DFT results

Within PBEsol, BaPdAs [P-6m2] is found to have a frequency of the lowest Γ-point optical mode (negative values denote imaginary frequencies) of 83.95 cm⁻¹.
Within PBEsol, BiCa2Cd2P2SbSr2 [Cm] is found to have a frequency of the lowest Γ-point optical mode (negative values denote imaginary frequencies) of 39.69 cm⁻¹.
Within MACE-MPA-0 (machine-learned potential), CuLu3O6 [P-1] (+2% uniaxial strain along [100]) is found to have a frequency of the lowest Γ-point optical mode (negative values denote imaginary frequencies) of 76.41 cm⁻¹.
Hf2PdSi2 [Immm] (at 3 GPa) was studied in HSEsol, where its frequency of the lowest Γ-point optical mode (negative values denote imaginary frequencies) equals 126.6 cm⁻¹.
In4PdZn [P4/mmm] was studied in PET-OMat-S (machine-learned potential), where its frequency of the lowest Γ-point optical mode (negative values denote imaginary frequencies) equals 64.45 cm⁻¹.
Al2LaNi5 [I4/mmm] was studied in PET-OMat-S (machine-learned potential), where its frequency of the lowest Γ-point optical mode (negative values denote imaginary frequencies) equals 76.77 cm⁻¹.
F6GaIn [R-3] was studied in PBEsol, where its frequency of the lowest Γ-point optical mode (negative values denote imaginary frequencies) equals 126.4 cm⁻¹, its direction-averaged optical dielectric constant equals 2.361, its isotropically averaged refractive index n(λ → ∞) equals 1.536 and its double refraction (ne − no) equals 0.013.
NaPt2Se3 [R-3m] was studied in r2SCAN, where its frequency of the lowest Γ-point optical mode (negative values denote imaginary frequencies) equals 61.94 cm⁻¹.
Within PET-OMAD-S (machine-learned potential), GaIr2SnSr2 [P4mm] is found to have a frequency of the lowest Γ-point optical mode (negative values denote imaginary frequencies) of 80.54 cm⁻¹.
Na4BrCl3 [Amm2] was studied in PBEsol, where its frequency of the lowest Γ-point optical mode (negative values denote imaginary frequencies) equals 20.16 cm⁻¹, its direction-averaged optical dielectric constant equals 2.127 and its isotropically averaged refractive index n(λ → ∞) equals 1.458.
Cd2Mg3Se6Zn [P3m1] was studied in PBEsol, where its frequency of the lowest Γ-point optical mode (negative values denote imaginary frequencies) equals 24.57 cm⁻¹.
ClHfS2Tl [P21/m] was studied in PET-OMAD-S (machine-learned potential), where its frequency of the lowest Γ-point optical mode (negative values denote imaginary frequencies) equals 28.37 cm⁻¹.
Within PBEsol, Al4IrPd [C2/m] is found to have a frequency of the lowest Γ-point optical mode (negative values denote imaginary frequencies) of 80.14 cm⁻¹.
Within r2SCAN, Li3O4U [I4/mmm] (+3% uniaxial strain along [100], other dimensions held) (remark: doubtful) is found to have a frequency of the lowest Γ-point optical mode (negative values denote imaginary frequencies) of 113.6 cm⁻¹.
Within PET-OMAD-S (machine-learned potential), Cu4Sn2SeSTe4 [Cm] is found to have a frequency of the lowest Γ-point optical mode (negative values denote imaginary frequencies) of 32.48 cm⁻¹.
Ba2BeN2 [I4/mmm] (+0.75% uniaxial strain along [100]) was studied in r2SCAN, where its frequency of the lowest Γ-point optical mode (negative values denote imaginary frequencies) equals 72.28 cm⁻¹.